Simulation summary

crystal & space group & case & functional & remark & result & lab value \\
\hline
yttrium scandium nitride (Y$_2$ScN$_3$) & P$\bar{3}$m1, #164 & O substituting for N, Wyckoff 1b, (x, y, z) = (0, 0, 0.5) & r²SCAN with HSE06 band edges & further charges may be stable; Its formation energy is below zero at every Fermi level, so either the crystal takes up this defect in bulk, or a competing phase that would limit it isn't listed & transition level above valence band (+1/0) 0.99 eV; transition level below conduction band (+1/0) 0.00 eV & - \\
O3-NaVO$_2$ & - & temperature: 300 & r²SCAN+U & - & share of the heat-carrying phonons' scattering that is by four-phonon collisions at 300 K by the Boltzmann equation in r2SCAN+U 5.2 %; free path beyond which half of the heat is carried at 300 K by the Boltzmann equation in r2SCAN+U 14.8 nm & - \\
Ba$_4$Au$_3$In intermetallic & Pmm2, #25 & - & r2SCAN & - & bulk modulus 29 GPa & - \\
Mg$_6$Ni intermetallic & P$\bar{1}$, #2 & (101)-oriented surface, spin polarisation off & r2SCAN & - & work function 3.85 eV & - \\
O-In glass (40 at.% In, balance O) & - & Pd substituting for In, mean of the individual site values & HSE06 & this method failed its lab check; a learned potential made the glass; often metastable & transition level above valence band (-1/-2) 3.20 eV; transition level below conduction band (-1/-2) -1.10 eV & - \\
iron cobalt germanide (Fe$_2$CoGe) & P4/mmm, #123 & same cell size and shape as Fe$_2$SiGe & PET-OMat-S (machine-learned potential) & - & lowest optical phonon at the zone centre (negative if imaginary) 49.72 cm⁻¹ & - \\
SrMg2S3 & P-3m1 & Sr vacancy, in the growth that favours it most & r²SCAN with HSE06 band edges & further charges may be stable & formation energy with Fermi level at valence band top (charge +4) 0.02 eV; formation energy with Fermi level at valence band top (charge +2) -0.23 eV; formation energy with Fermi level at valence band top (charge +1) 0.98 eV; formation energy with Fermi level at valence band top (charge 0) 1.33 eV; formation energy with Fermi level at valence band top (charge -2) 2.88 eV & - \\
Nb8Fe & I4/mmm & - & PET-OMat-S (machine-learned potential) & - & energy of formation 0.00 eV/atom & - \\
HfTi$_3$Si$_2$C$_6$ & P3m1, #156 & +1.6% [11$\bar{2}$0] uniaxial strain & B3PW91 & - & calculated band gap 1.84 eV & - \\
LaCuZn$_3$ intermetallic & P6$_3$/mmc, #194 & - & r2SCAN & - & interband ε2 (0.5 eV) 61; interband ε2 (0.75 eV) 55; interband ε2 (1 eV) 43; interband ε2 (1.25 eV) 38; interband ε2 (1.5 eV) 28; interband ε2 (2 eV) 18 & - \\
Ni$_3$Cu$_2$Al$_2$ intermetallic & C2/m, #12 & - & r2SCAN & - & shear modulus 63.2 GPa; Young's modulus 169 GPa; Poisson ratio 0.34; density 7.32 g/cm³; hydrostatic bulk modulus 171 GPa; universal anisotropy index 3.5 & - \\
cadmium zinc telluride (Cd$_7$ZnTe$_8$) & F$\bar{4}$3m, #216 & Zn vacancy, at the allowed chemical potentials that minimize its formation energy & r²SCAN+rVV10 with HSE06 band edges & further charges may be stable & formation energy with Fermi level in mid gap 0.89 eV & - \\
CaLiGa3 & I-4m2 & -4.5% uniaxial strain along [100] & PET-OMAD-S (machine-learned potential) & - & energy relative to the unstrained cell 6.988 meV/atom; uniaxial stress, positive in tension -2.305 GPa & - \\
Pm$\bar{3}$m TmMg(110) on Fm$\bar{3}$m Mg$_2$Sn(111) & - & - & r²SCAN+rVV10 & this method failed a lab check: work of separation & work of separation 1.25 J/m² & - \\
cobalt palladium arsenide (CoPdAs$_4$) & P2/m, #10 & - & r2SCAN & - & elastic constant (C46) -12.3 GPa & - \\
lithium silver fluoride (LiAg$_5$F$_8$) & C2, #5 & - & r2SCAN & - & Curie Weiss temperature -40 K & - \\
Mg$_2$Cu$_2$Be$_{15}$ intermetallic & R$\bar{3}$m, #166 & - & r2SCAN & - & shear modulus 84 GPa; Young's modulus 201 GPa & - \\
Y$_4$CuAg$_3$ intermetallic & P4/mmm, #123 & - & r2SCAN & - & permittivity at 633 nm (ε1) -3.7; permittivity at 633 nm (ε2) 6.2 & - \\
Nb$_2$Pt$_9$Ag intermetallic & P4/mmm, #123 & - & r2SCAN & - & unscreened plasma energy of free electrons 3.04 eV; least unscreened plasma energy over polarisations 2.77 eV; sunlight absorbed by an opaque piece 37 %; daylight through a 10 nm film 10 %; width of hyperbolic range 0.00 eV; mean interband ε2 from 800 to 2500 nm 44 & - \\
rubidium gallium fluoride (Rb$_2$GaF$_5$) & P4/mmm, #123 & - & PBEsol & - & shear modulus (Hill average) 13.68 GPa; Young's modulus (Hill average) 34.71 GPa; elastic constant C11 41.40 GPa; elastic constant C12 5.21 GPa; elastic constant C13 14.85 GPa & - \\
LaIn(AsO4)2 & I-4 & at 300 K & r2SCAN & - & cubic forces at classical thermal displacements percent of harmonic 14; four phonon percent of heat carrying phonons scattering 11; tunnelling percent of conductivity 18 & - \\
barium terbium palladium oxide (BaTb$_2$PdO$_5$) & P4/mbm, #127 & - & r2SCAN & - & percent change of axes for 1 percent of volume (a) 0.36; percent change of axes for 1 percent of volume (c) 0.28 & - \\
barium bismuth tin telluride (Ba$_2$BiSnTe$_5$) & Cmc2$_1$, #36 & - & r²SCAN+rVV10 & - & states at the Fermi level per eV per atom of its element (Ba 5d) 0.056; states at the Fermi level per eV per atom of its element (Bi 6s) 0.005; states at the Fermi level per eV per atom of its element (Bi 6p) 0.065; states at the Fermi level per eV per atom of its element (Sn 5s) 0.44; states at the Fermi level per eV per atom of its element (Sn 5p) 0.088; states at the Fermi level per eV per atom of its element (Te 5s) 0.010 & - \\
SrIr2As2 & I4/mmm & - & BLYP & - & volume 21.9 Å³/atom & - \\
AsP$_3$Te$_6$ & Pm, #6 & - & r²SCAN+D3(BJ) & - & energy of formation 0.14 eV/atom & - \\
La$_2$Rh$_4$SbAs$_3$ & P$\bar{4}$m2, #115 & - & r2SCAN & - & mean Bader basin volume (La) 21.1 Å³; mean Bader basin volume (Rh) 19.1 Å³; mean Bader basin volume (Sb) 19.9 Å³; mean Bader basin volume (As) 18.6 Å³ & - \\
Y$_3$TaRu$_4$ intermetallic & P4/mmm, #123 & - & r2SCAN & - & interband ε2 (0.5 eV) 47; interband ε2 (0.75 eV) 30; interband ε2 (1 eV) 26; interband ε2 (1.25 eV) 27; interband ε2 (1.5 eV) 23; interband ε2 (2 eV) 15 & - \\
Cmcm ZrSi$_2$(010) on P3$_1$21 GeO$_2$(10$\bar{1}$1), fit 2 & - & - & r²SCAN+rVV10 & - & shortest distance across 2.18 Å & - \\
strontium palladium titanium oxide (Sr$_4$PdTi$_3$O$_{12}$) & P$\bar{1}$, #2 & - & r²SCAN+SOC & The undoped crystal's own electrons and holes change the coefficient by 10 μV/K or more up to 10¹⁹ per cm³ at 900 K, and the second set's often at heavier doping and lower temperature too. Those values hang on the gap, and on giving electrons and holes the same relaxation time. r2SCAN usually makes a gap too narrow & undoped carriers of each sign (600 K) 4.5e+15 per cm³; undoped carriers of each sign (900 K) 3.2e+17 per cm³ & - \\
potassium sodium osmium chloride (KNaOsCl$_6$) & P312, #149 & - & HSE06 & - & calculated band gap 1.63 eV & - \\
Bi$_4$Si$_3$O$_{12}$ & I$\bar{4}$3d, #220 & - & r2SCAN & - & energy above hull 0.0 meV/atom; cohesive energy 5.19 eV/atom; density 6.74 g/cm³; formation energy with spin-orbit coupling -2.073 eV/atom & density = 6.6 g/cm³ (eulytite) \\
I$\bar{4}$2m Zr$_3$GeO$_8$(001) on Fd$\bar{3}$m C(100) & - & - & r²SCAN+rVV10 & - & work of separation 3.05 J/m²; shortest distance across 1.39 Å; interface dipole -0.90 eV & - \\